Computed values

La$_{2}$BiO$_{2}$ (I4/mmm) / r2SCAN (remark: has imaginary modes; without LO-TO splitting) / highest zone-center phonon: 431 cm⁻¹